Simulation summary

Ba<sub>2</sub>Pd<sub>4</sub>CuSb<sub>3</sub> in P-4m2, tetragonal; r²SCAN; energy above the convex hull: 26 meV per atom; cohesive energy: 3.95 eV/atom; Fermi-level density of states: 0.48 per eV per atom; γ<sub>band</sub>: 11.4 mJ/(mol K²); calculated density: 8.03 g/cc; ΔE<sub>f</sub> with SOC: -0.750 eV/atom
Ca<sub>7</sub>Al<sub>3</sub>N<sub>2</sub> in Cmmm, orthorhombic; r²SCAN; energy above the convex hull: 27 meV per atom; cohesive energy: 3.50 eV/atom; Fermi-level density of states: 0.46 per eV per atom; γ<sub>band</sub>: 12.8 mJ/(mol K²); calculated density: 2.26 g/cc
LaRhPdIn<sub>2</sub> in P4/nmm, tetragonal; r²SCAN; energy above the convex hull: 58 meV per atom; cohesive energy: 4.36 eV/atom; Fermi-level density of states: 0.57 per eV per atom; γ<sub>band</sub>: 6.70 mJ/(mol K²); calculated density: 8.55 g/cc
MgAuF<sub>5</sub> in P-1, triclinic; r²SCAN; constant-volume heat capacity (Cv, 50 K): 33.6 J/(mol K); constant-volume heat capacity (Cv, 100 K): 72.8 J/(mol K); constant-volume heat capacity (Cv, 200 K): 120.4 J/(mol K); constant-volume heat capacity (Cv, 298 K): 142.8 J/(mol K); constant-volume heat capacity (Cv, 600 K): 165.2 J/(mol K); constant-volume heat capacity (Cv, 1000 K): 170.8 J/(mol K)
YAg<sub>2</sub>Au<sub>8</sub> in C2/m, monoclinic; r²SCAN; energy above the convex hull: 19 meV per atom; cohesive energy: 3.68 eV/atom; Fermi-level density of states: 0.27 per eV per atom; γ<sub>band</sub>: 6.9 mJ/(mol K²); calculated density: 15.53 g/cc; ΔE<sub>f</sub> with SOC: -0.297 eV/atom
BaPdZrS<sub>3</sub> in P2<sub>1</sub>/m, monoclinic; r²SCAN; energy above the convex hull: 36 meV per atom; cohesive energy: 5.20 eV/atom; Fermi-level density of states: 0.04 per eV per atom; γ<sub>band</sub>: 0.54 mJ/(mol K²); calculated density: 5.33 g/cc
V<sub>3</sub>N<sub>2</sub> in R-3c, rhombohedral; r²SCAN; constant-volume heat capacity (Cv, 50 K): 5.5 J/(mol K); constant-volume heat capacity (Cv, 100 K): 30.0 J/(mol K); constant-volume heat capacity (Cv, 200 K): 69.5 J/(mol K); constant-volume heat capacity (Cv, 298 K): 91.5 J/(mol K); constant-volume heat capacity (Cv, 600 K): 114.5 J/(mol K); constant-volume heat capacity (Cv, 1000 K): 121.0 J/(mol K)
Co<sub>3</sub>NiS<sub>6</sub> in R-3, rhombohedral; PBEsol+DMFT; electronic specific heat coefficient C<sub>el</sub>/T: 17.54 mJ/(mol K²)
IrPdZnSn in I-4m2, tetragonal; PBEsol+DMFT; electronic specific heat coefficient C<sub>el</sub>/T: 3.164 mJ/(mol K²)
LaCoIrGe<sub>2</sub> in I-4m2, tetragonal, (100) surface plane, d<sub>slab</sub> = 4.1 Å; PBEsol+DMFT; electronic specific heat coefficient C<sub>el</sub>/T: 15.195 mJ/(mol K²)
Pd2Al, (001) film, about 15 Å thick; PBEsol+DMFT; electronic specific heat coefficient C<sub>el</sub>/T: 3.609 mJ/(mol K²)
Sc<sub>4</sub>Ru<sub>2</sub>PtIn in R-3m, rhombohedral; r²SCAN; energy above the convex hull: 81 meV per atom; cohesive energy: 5.37 eV/atom; Fermi-level density of states: 0.31 per eV per atom; γ<sub>band</sub>: 5.84 mJ/(mol K²); calculated density: 8.03 g/cc; ΔE<sub>f</sub> with SOC: -0.764 eV/atom
Cu<sub>2</sub>Ag<sub>3</sub>Au<sub>8</sub> in P2/m, monoclinic; r²SCAN; energy above the convex hull: 37 meV per atom; cohesive energy: 3.39 eV/atom; Fermi-level density of states: 0.25 per eV per atom; γ<sub>band</sub>: 7.7 mJ/(mol K²); calculated density: 15.25 g/cc; ΔE<sub>f</sub> with SOC: -0.026 eV/atom
Ba3GaAlSi2 in Imm2; r²SCAN; energy above the convex hull: 0.0 meV per atom; cohesive energy: 3.64 eV/atom; Fermi-level density of states: 0.36 per eV per atom; γ<sub>band</sub>: 6.02 mJ/(mol K²); calculated density: 4.31 g/cc
Fe3Ir in P63/mmc; PBEsol+DMFT; electronic specific heat coefficient C<sub>el</sub>/T: 16.276 mJ/(mol K²)
In<sub>2</sub>SbP in R3m, rhombohedral; r²SCAN, harmonic; band-edge frequency ratio f<sub>upper</sub>/f<sub>lower</sub> of the first phononic bandgap calculated with r2SCAN (1 if no gap exists): 1.06; phonon zero-point energy computed with the r2SCAN functional: 28.6 meV per atom; vibrational contribution to the entropy at 298 K using the r²SCAN functional: 154.4 J/(mol K)